{"compound": "Pd7CuAu4", "space_group": "P-1", "method": "r²SCAN", "bare plasma frequency ω_pl [eV]": 4.06, "Fermi-surface rms average of v_F [×10⁵ m/s]": 3.44, "figure of merit ρ_0λ [×10⁻¹⁶ Ω m²]": 13.5, "ω_p,min [eV]": 3.55, "Drude plasma energy (maximum over directions) [eV]": 4.58, "ρλ along the most favorable axis [×10⁻¹⁶ Ω m²]": 11.6}
{"compound": "VCo2Ga3", "space_group": "P4/mmm", "method": "r²SCAN", "bare plasma frequency ω_pl [eV]": 2.81, "Fermi-surface rms average of v_F [×10⁵ m/s]": 3.44, "figure of merit ρ_0λ [×10⁻¹⁶ Ω m²]": 22.6, "ω_p,min [eV]": 2.13, "Drude plasma energy (maximum over directions) [eV]": 3.10, "ρλ along the most favorable axis [×10⁻¹⁶ Ω m²]": 19.4}
{"compound": "BaSr2CaRh", "space_group": "P4/mmm", "method": "r²SCAN", "bare plasma frequency ω_pl [eV]": 2.41, "Fermi-surface rms average of v_F [×10⁵ m/s]": 4.10, "figure of merit ρ_0λ [×10⁻¹⁶ Ω m²]": 37.1, "ω_p,min [eV]": 2.33, "Drude plasma energy (maximum over directions) [eV]": 2.56, "ρλ along the most favorable axis [×10⁻¹⁶ Ω m²]": 32.8}
{"compound": "TbCuAs2", "space_group": "P4/nmm", "method": "r²SCAN", "bare plasma frequency ω_pl [eV]": 5.42, "Fermi-surface rms average of v_F [×10⁵ m/s]": 11.1, "figure of merit ρ_0λ [×10⁻¹⁶ Ω m²]": 20.6, "ω_p,min [eV]": 1.22, "Drude plasma energy (maximum over directions) [eV]": 6.59, "ρλ along the most favorable axis [×10⁻¹⁶ Ω m²]": 14.0}
{"compound": "BaLaZn10", "space_group": "Pmmm", "method": "r²SCAN", "bare plasma frequency ω_pl [eV]": 4.37, "Fermi-surface rms average of v_F [×10⁵ m/s]": 6.34, "figure of merit ρ_0λ [×10⁻¹⁶ Ω m²]": 17.3, "ω_p,min [eV]": 3.67, "Drude plasma energy (maximum over directions) [eV]": 5.27, "ρλ along the most favorable axis [×10⁻¹⁶ Ω m²]": 12.5}
{"compound": "Y2MgZn4Al3", "space_group": "P-4m2", "method": "r²SCAN", "bare plasma frequency ω_pl [eV]": 5.05, "Fermi-surface rms average of v_F [×10⁵ m/s]": 7.64, "figure of merit ρ_0λ [×10⁻¹⁶ Ω m²]": 15.5, "ω_p,min [eV]": 4.86, "Drude plasma energy (maximum over directions) [eV]": 5.15, "ρλ along the most favorable axis [×10⁻¹⁶ Ω m²]": 15.2}
{"compound": "Y3CuAl2", "space_group": "P4/mmm", "method": "r²SCAN", "bare plasma frequency ω_pl [eV]": 3.40, "Fermi-surface rms average of v_F [×10⁵ m/s]": 4.08, "figure of merit ρ_0λ [×10⁻¹⁶ Ω m²]": 19.5, "ω_p,min [eV]": 3.31, "Drude plasma energy (maximum over directions) [eV]": 3.58, "ρλ along the most favorable axis [×10⁻¹⁶ Ω m²]": 17.5}
{"compound": "CuAlOSe", "space_group": "P4/nmm", "method": "r²SCAN", "bare plasma frequency ω_pl [eV]": 2.00, "Fermi-surface rms average of v_F [×10⁵ m/s]": 2.93, "figure of merit ρ_0λ [×10⁻¹⁶ Ω m²]": 40.2, "ω_p,min [eV]": 1.00, "Drude plasma energy (maximum over directions) [eV]": 2.34, "ρλ along the most favorable axis [×10⁻¹⁶ Ω m²]": 30.0}
{"compound": "LaAu2Ge2", "space_group": "I4/mmm", "method": "r²SCAN", "bare plasma frequency ω_pl [eV]": 4.91, "Fermi-surface rms average of v_F [×10⁵ m/s]": 8.42, "figure of merit ρ_0λ [×10⁻¹⁶ Ω m²]": 17.5, "ω_p,min [eV]": 4.77, "Drude plasma energy (maximum over directions) [eV]": 5.17, "ρλ along the most favorable axis [×10⁻¹⁶ Ω m²]": 15.3}
{"compound": "Sr2CaPt4Ge3", "space_group": "P-4m2", "method": "r²SCAN", "bare plasma frequency ω_pl [eV]": 3.69, "Fermi-surface rms average of v_F [×10⁵ m/s]": 4.38, "figure of merit ρ_0λ [×10⁻¹⁶ Ω m²]": 17.8, "ω_p,min [eV]": 3.11, "Drude plasma energy (maximum over directions) [eV]": 3.96, "ρλ along the most favorable axis [×10⁻¹⁶ Ω m²]": 15.4}
{"compound": "Sc4Rh2Pt3", "space_group": "C2/m", "method": "r²SCAN", "bare plasma frequency ω_pl [eV]": 3.67, "Fermi-surface rms average of v_F [×10⁵ m/s]": 4.69, "figure of merit ρ_0λ [×10⁻¹⁶ Ω m²]": 18.2, "ω_p,min [eV]": 3.48, "Drude plasma energy (maximum over directions) [eV]": 4.01, "ρλ along the most favorable axis [×10⁻¹⁶ Ω m²]": 15.8}
{"compound": "YAl2Si2", "space_group": "P-3m1", "method": "r²SCAN", "bare plasma frequency ω_pl [eV]": 4.78, "Fermi-surface rms average of v_F [×10⁵ m/s]": 7.66, "figure of merit ρ_0λ [×10⁻¹⁶ Ω m²]": 17.6, "ω_p,min [eV]": 1.68, "Drude plasma energy (maximum over directions) [eV]": 5.73, "ρλ along the most favorable axis [×10⁻¹⁶ Ω m²]": 12.4}
{"compound": "Ag3GaAl2", "space_group": "P21/m", "method": "r²SCAN", "bare plasma frequency ω_pl [eV]": 5.52, "Fermi-surface rms average of v_F [×10⁵ m/s]": 8.64, "figure of merit ρ_0λ [×10⁻¹⁶ Ω m²]": 15.0, "ω_p,min [eV]": 5.01, "Drude plasma energy (maximum over directions) [eV]": 6.15, "ρλ along the most favorable axis [×10⁻¹⁶ Ω m²]": 12.3}
{"compound": "La3BiS2", "space_group": "P-3m1", "method": "r2SCAN+rVV10", "bare plasma frequency ω_pl [eV]": 2.87, "Fermi-surface rms average of v_F [×10⁵ m/s]": 4.54, "figure of merit ρ_0λ [×10⁻¹⁶ Ω m²]": 29.1, "ω_p,min [eV]": 2.19, "Drude plasma energy (maximum over directions) [eV]": 3.16, "ρλ along the most favorable axis [×10⁻¹⁶ Ω m²]": 23.9}
{"compound": "La3Ag8Zn3", "space_group": "C2/m", "method": "r²SCAN", "bare plasma frequency ω_pl [eV]": 3.32, "Fermi-surface rms average of v_F [×10⁵ m/s]": 3.92, "figure of merit ρ_0λ [×10⁻¹⁶ Ω m²]": 19.3, "ω_p,min [eV]": 3.08, "Drude plasma energy (maximum over directions) [eV]": 3.62, "ρλ along the most favorable axis [×10⁻¹⁶ Ω m²]": 16.8}
{"compound": "Sr4Pd2Ag3", "space_group": "C2/m", "method": "r²SCAN", "bare plasma frequency ω_pl [eV]": 3.05, "Fermi-surface rms average of v_F [×10⁵ m/s]": 4.48, "figure of merit ρ_0λ [×10⁻¹⁶ Ω m²]": 25.5, "ω_p,min [eV]": 2.03, "Drude plasma energy (maximum over directions) [eV]": 3.62, "ρλ along the most favorable axis [×10⁻¹⁶ Ω m²]": 18.8}
{"compound": "TiCoNiGe", "space_group": "F-43m", "method": "r²SCAN", "bare plasma frequency ω_pl [eV]": 1.22, "Fermi-surface rms average of v_F [×10⁵ m/s]": 1.30, "figure of merit ρ_0λ [×10⁻¹⁶ Ω m²]": 53.8}
{"compound": "Hf2OsH2", "space_group": "I4/mmm", "method": "r²SCAN", "bare plasma frequency ω_pl [eV]": 2.68, "Fermi-surface rms average of v_F [×10⁵ m/s]": 5.31, "figure of merit ρ_0λ [×10⁻¹⁶ Ω m²]": 37.1, "ω_p,min [eV]": 2.66, "Drude plasma energy (maximum over directions) [eV]": 2.74, "ρλ along the most favorable axis [×10⁻¹⁶ Ω m²]": 35.3}
{"compound": "CaEu2AsBr3", "space_group": "P4/mmm", "method": "r2SCAN+rVV10", "bare plasma frequency ω_pl [eV]": 0.39, "Fermi-surface rms average of v_F [×10⁵ m/s]": 2.08, "figure of merit ρ_0λ [×10⁻¹⁶ Ω m²]": 835, "ω_p,min [eV]": 0.17, "Drude plasma energy (maximum over directions) [eV]": 0.46, "ρλ along the most favorable axis [×10⁻¹⁶ Ω m²]": 637}
{"compound": "Pt5InAs", "space_group": "P4/mmm", "method": "r²SCAN", "bare plasma frequency ω_pl [eV]": 3.00, "Fermi-surface rms average of v_F [×10⁵ m/s]": 6.63, "figure of merit ρ_0λ [×10⁻¹⁶ Ω m²]": 41.2, "ω_p,min [eV]": 2.81, "Drude plasma energy (maximum over directions) [eV]": 3.36, "ρλ along the most favorable axis [×10⁻¹⁶ Ω m²]": 31.8}
{"compound": "TiRhPdAu", "space_group": "Pmmm", "method": "r²SCAN", "bare plasma frequency ω_pl [eV]": 2.55, "Fermi-surface rms average of v_F [×10⁵ m/s]": 4.64, "figure of merit ρ_0λ [×10⁻¹⁶ Ω m²]": 40.5, "ω_p,min [eV]": 2.32, "Drude plasma energy (maximum over directions) [eV]": 2.81, "ρλ along the most favorable axis [×10⁻¹⁶ Ω m²]": 35.5}
{"compound": "Ni2P", "space_group": "P-62m", "method": "r²SCAN", "bare plasma frequency ω_pl [eV]": 3.77, "Fermi-surface rms average of v_F [×10⁵ m/s]": 3.01, "figure of merit ρ_0λ [×10⁻¹⁶ Ω m²]": 12.3, "ω_p,min [eV]": 3.53, "Drude plasma energy (maximum over directions) [eV]": 3.88, "ρλ along the most favorable axis [×10⁻¹⁶ Ω m²]": 11.8}
{"compound": "AgZn7Ga4", "space_group": "P-3m1", "method": "r²SCAN", "bare plasma frequency ω_pl [eV]": 8.33, "Fermi-surface rms average of v_F [×10⁵ m/s]": 12.2, "figure of merit ρ_0λ [×10⁻¹⁶ Ω m²]": 9.20, "ω_p,min [eV]": 6.27, "Drude plasma energy (maximum over directions) [eV]": 9.19, "ρλ along the most favorable axis [×10⁻¹⁶ Ω m²]": 7.70}
{"compound": "Sc6Pt5Sn", "space_group": "P2/m", "method": "r²SCAN", "bare plasma frequency ω_pl [eV]": 4.14, "Fermi-surface rms average of v_F [×10⁵ m/s]": 4.72, "figure of merit ρ_0λ [×10⁻¹⁶ Ω m²]": 14.8, "ω_p,min [eV]": 3.51, "Drude plasma energy (maximum over directions) [eV]": 5.07, "ρλ along the most favorable axis [×10⁻¹⁶ Ω m²]": 10.3}